Laboratory data

formula, source, heat of fusion [eV/atom]
Br (solid), lab-measured, 0.05476
Cl (solid), lab-measured, 0.033